First-principles data

Within r2SCAN meta-GGA, Ge2Mg3PdSc3 [P-62m, No. 189] is found to have a bulk resistivity times mean free path along the axis where the product is largest of 70.6 ×10⁻¹⁶ Ω m².
Within r2SCAN meta-GGA, Ag5Zn [R-3c, No. 167] is found to have a bulk resistivity times mean free path along the axis where the product is largest of 10.3 ×10⁻¹⁶ Ω m².
Ir2S2Sc7 [Imm2, No. 44] was studied in r2SCAN meta-GGA, where its bulk resistivity times mean free path along the axis where the product is largest equals 112 ×10⁻¹⁶ Ω m².
AlCaY [P63/mmc, No. 194] was studied in r2SCAN meta-GGA, where its bulk resistivity times mean free path along the axis where the product is largest equals 93.1 ×10⁻¹⁶ Ω m².
Ag4Sr2Zn [P21/m, No. 11] was studied in r2SCAN meta-GGA, where its bulk resistivity times mean free path along the axis where the product is largest equals 32.2 ×10⁻¹⁶ Ω m².
In2Pd3PtY2 [P3m1, No. 156] was studied in r2SCAN meta-GGA, where its bulk resistivity times mean free path along the axis where the product is largest equals 21.0 ×10⁻¹⁶ Ω m².
In5Pt3Sc2 [Cmc21, No. 36] was studied in r2SCAN meta-GGA, where its bulk resistivity times mean free path along the axis where the product is largest equals 50.6 ×10⁻¹⁶ Ω m².
Within r2SCAN meta-GGA, Pt4Si6Y3 [P21/m, No. 11] is found to have a bulk resistivity times mean free path along the axis where the product is largest of 35.0 ×10⁻¹⁶ Ω m².
Au8CaIn2 [C2/m, No. 12] was studied in r2SCAN meta-GGA, where its bulk resistivity times mean free path along the axis where the product is largest equals 19.5 ×10⁻¹⁶ Ω m².
Nb6PtGa [I4/mmm] was studied in r2SCAN meta-GGA, where its bulk resistivity times mean free path along the axis where the product is largest equals 14.8 ×10⁻¹⁶ Ω m².
Within r2SCAN meta-GGA, MnTa3 [Immm, No. 71] is found to have a bulk resistivity times mean free path along the axis where the product is largest of 14.9 ×10⁻¹⁶ Ω m².
C2Ga2Ti3V [P3m1, No. 156] was studied in r2SCAN meta-GGA, where its bulk resistivity times mean free path along the axis where the product is largest equals 35.2 ×10⁻¹⁶ Ω m².
Al3Pd4Y2 [Cmce, No. 64] was studied in r2SCAN meta-GGA, where its bulk resistivity times mean free path along the axis where the product is largest equals 20.4 ×10⁻¹⁶ Ω m².
Within r2SCAN meta-GGA, Hf3Ru2 [P4/mmm] is found to have a bulk resistivity times mean free path along the axis where the product is largest of 37.6 ×10⁻¹⁶ Ω m².
Within r2SCAN meta-GGA, Ge2MnSc2 [C2/m, No. 12] is found to have a bulk resistivity times mean free path along the axis where the product is largest of 95.8 ×10⁻¹⁶ Ω m².
Rb5Au4 [P21/c] was studied in r2SCAN meta-GGA, where its bulk resistivity times mean free path along the axis where the product is largest equals 99.2 ×10⁻¹⁶ Ω m².